Computed values

| crystal | space group | method | result |
|---|---|---|---|
| As₂CaO₆ | C2/c, #15 | r²SCAN+SOC | valence spin splitting 0.00 meV; valence spin splitting coefficient α 0.00 eV Å; conduction spin splitting 0.00 meV; conduction spin splitting coefficient α 0.00 eV Å |
| B₆O₁₈ScSr₆Y | R3̄, #148 | r²SCAN+SOC | valence spin splitting 0.00 meV; valence spin splitting coefficient α 0.00 eV Å; conduction spin splitting 0.00 meV; conduction spin splitting coefficient α 0.00 eV Å |
| calcium tantalum nitride (Ca₅TaN₅) | Pbcm, #57 | r²SCAN+SOC | valence spin splitting 0.00 meV; valence spin splitting coefficient α 0.00 eV Å; conduction spin splitting 0.00 meV; conduction spin splitting coefficient α 0.00 eV Å |
| BaGe₃K₄O₉ | C2, #5 | r²SCAN+SOC | valence spin splitting 2 meV; conduction spin splitting 0.00 meV |
| Rb4Zn2SnGe | Amm2 | r²SCAN+SOC | valence spin splitting 0.00 meV; valence spin splitting coefficient α 0.07 eV Å; conduction spin splitting 0.00 meV; conduction spin splitting coefficient α 0.15 eV Å |
| ordered Cd₀.₅Zn₀.₅S | P4̄m2, #115 | r²SCAN+SOC | valence spin splitting 0.00 meV; conduction spin splitting 0.00 meV |
| C₂₈H₁₈N₄O₂ | P1̄, #2 | r²SCAN+SOC | valence spin splitting 0.00 meV; valence spin splitting coefficient α 0.00 eV Å; conduction spin splitting 0.00 meV; conduction spin splitting coefficient α 0.00 eV Å |
| CF₃Na₂O₃Y | Pbca, #61 | r²SCAN+SOC | valence spin splitting 0.00 meV; valence spin splitting coefficient α 0.00 eV Å; conduction spin splitting 0.00 meV; conduction spin splitting coefficient α 0.00 eV Å |
| Cl₈Ge₂MgPb | P1̄, #2 | r²SCAN+SOC | valence spin splitting 0.00 meV; valence spin splitting coefficient α 0.00 eV Å; conduction spin splitting 0.00 meV; conduction spin splitting coefficient α 0.00 eV Å |
| silver aluminum telluride (AgAl₅Te₈) | P4̄2m, #111 | r²SCAN+SOC | valence spin splitting 0.00 meV; valence spin splitting coefficient α 0.06 eV Å; conduction spin splitting 0.00 meV |
| C₁₄H₁₁ClN₂OS | P1̄, #2 | r²SCAN+SOC | valence spin splitting 0.00 meV; valence spin splitting coefficient α 0.00 eV Å; conduction spin splitting 0.00 meV; conduction spin splitting coefficient α 0.00 eV Å |
| CdGeTe₄Tl₂ | I4̄2m, #121 | r²SCAN+SOC | valence spin splitting 0.00 meV; valence spin splitting coefficient α 0.06 eV Å; conduction spin splitting 6 meV |